DFT results

Within r²SCAN, α-quartz-type GaAsO4 (P3121) is found to have a net spin moment of 0.00 μ_B/atom.
Within HSE06+D3, CdGa<sub>4</sub>Sb<sub>4</sub>S (R3m) is found to have a net spin moment of 0.00 μ_B/atom.
Rb<sub>2</sub>PaW<sub>3</sub>O<sub>12</sub> (R-3m) was studied in r²SCAN, where its net spin moment equals 0.00 μ_B/atom.
Rb<sub>2</sub>MnGeS<sub>4</sub> (I-42m) (constrained to the Rb<sub>2</sub>MnSnS<sub>4</sub> lattice) was studied in GGA-PBEsol, where its net spin moment equals 0.00 μ_B/atom.
Ag2AlO(BO3) (P21/c) was studied in r²SCAN, where its net spin moment equals 0.00 μ_B/atom.
tetragonal scheelite BiVO4 (I41/a) was studied in r²SCAN, where its net spin moment equals 0.00 μ_B/atom.
Within r²SCAN, Fe<sub>2</sub>CoSn<sub>3</sub> (Cmmm) is found to have a net spin moment of 1.11 μ_B/atom.
FeCo<sub>2</sub>Zn<sub>3</sub> (Cmmm) was studied in GGA-PBEsol, where its net spin moment equals 0.78 μ_B/atom.
Ba5B4TeO14 (P4/mnc) was studied in r²SCAN, where its net spin moment equals 0.00 μ_B/atom.
CoNiRh<sub>2</sub> (P4/mmm) was studied in r²SCAN, where its net spin moment equals 1.22 μ_B/atom.
Nb4Si (P42/mmc) was studied in r²SCAN, where its net spin moment equals 0.00 μ_B/atom.
C<sub>4</sub>H<sub>4</sub>N<sub>2</sub>O<sub>10</sub>V<sub>4</sub>Zn (Cmcm) was studied in r²SCAN+rVV10, where its net spin moment equals 0.08 μ_B/atom.
FeRhO<sub>3</sub> (P6<sub>3</sub>/mmc) was studied in PBE0, where its net spin moment equals 0.00 μ_B/atom.
Within r²SCAN, Eu3BiO7 (P-1) is found to have a net spin moment of 1.64 μ_B/atom.
FeIr2 (C2/m) was studied in r²SCAN, where its net spin moment equals 0.00 μ_B/atom.
Within GGA-PBEsol, gamma′-TiCo<sub>3</sub> (+2.4% axial strain in the [111] direction) (remark: doubtful) is found to have a net spin moment of 0.69 μ_B/atom.
Within r²SCAN, Zn<sub>3</sub>GaN<sub>3</sub> (P2<sub>1</sub>/m) is found to have a net spin moment of 0.00 μ_B/atom.
CuSc7Zr8N16 (I4/mmm) was studied in r²SCAN, where its net spin moment equals 0.00 μ_B/atom.
Within r²SCAN+rVV10, MnCr<sub>2</sub>Te<sub>6</sub> (C2/m) is found to have a net spin moment of 0.91 μ_B/atom.
BaSnNbN<sub>3</sub> (I4mm) was studied in r²SCAN, where its net spin moment equals 0.00 μ_B/atom.
Within r²SCAN, a (010) surface slab of WIrRh (approximately 9 Å thick, indexed in the ordered unit cell, with Co on the outermost Ir sites) is found to have a net spin moment of 0.29 μ_B/atom.
α-Tl<sub>4</sub>CrI<sub>6</sub> was studied in r²SCAN+U+rVV10, where its net spin moment equals 0.36 μ_B/atom.
PtCo<sub>3</sub>Al (Imm2) was studied in GGA-PBEsol, where its net spin moment equals 0.89 μ_B/atom.
Within r²SCAN, Sc<sub>5</sub>Ga<sub>2</sub>Bi (I4/mcm) is found to have a net spin moment of 0.25 μ_B/atom.